Simulation summary

Crystal	Theory	Remark	Result
Ge–Te–Se glass (31 at.% Ge, 6 at.% Te and 63 at.% Se)	r2SCAN with HSE06's shift	a learned potential made the glass; this method failed a lab check: Tauc gap, between like materials	calculated Tauc-plot optical bandgap 1.378 eV
Hf0.58La0.34Sr0.08Ox glass	r2SCAN with HSE06's shift	a learned potential made the glass	calculated Tauc-plot optical bandgap 5.449 eV; refractive index (633 nm) 2.043
Sb–Te–Se glass (56 at.% Sb, 31 at.% Te and 13 at.% Se)	r2SCAN with HSE06's shift	a learned potential made the glass; this method failed a lab check: Tauc gap, between like materials	calculated Tauc-plot optical bandgap 0.530 eV
Bi0.56Si0.39Zr0.05Ox glass	r2SCAN with HSE06's shift	a learned potential made the glass	calculated Tauc-plot optical bandgap 3.785 eV
amorphous As36Te64	r2SCAN with HSE06's shift	a learned potential made the glass; this method failed a lab check: Tauc gap, between like materials	calculated Tauc-plot optical bandgap 0.665 eV
Ge–As–Se glass (39 at.% Ge, 24 at.% As and 37 at.% Se)	r2SCAN with HSE06's shift	a learned potential made the glass; this method failed a lab check: Tauc gap, between like materials	calculated Tauc-plot optical bandgap 0.661 eV
Ti0.57La0.28Bi0.09Pb0.06Ox glass	r2SCAN with HSE06's shift	a learned potential made the glass	calculated Tauc-plot optical bandgap 4.035 eV; refractive index (633 nm) 2.266
As–Se glass (24 at.% As and 76 at.% Se)	r2SCAN with HSE06's shift	a learned potential made the glass; this method failed a lab check: Tauc gap, between like materials	calculated Tauc-plot optical bandgap 1.500 eV
TaHfOx glass (Ta:Hf = 80:20)	r2SCAN with HSE06's shift	a learned potential made the glass	calculated Tauc-plot optical bandgap 4.755 eV; refractive index (633 nm) 2.086
Si0.58Ge0.33B0.09Ox glass	r2SCAN with HSE06's shift	a learned potential made the glass	calculated Tauc-plot optical bandgap 5.870 eV; refractive index (633 nm) 1.506
LaHfOx glass (La:Hf = 90:10)	r2SCAN with HSE06's shift	a learned potential made the glass	calculated Tauc-plot optical bandgap 4.961 eV; refractive index (633 nm) 2.091
amorphous Hf46La39Zr15 oxide	r2SCAN with HSE06's shift	a learned potential made the glass	calculated Tauc-plot optical bandgap 5.329 eV; refractive index (633 nm) 2.088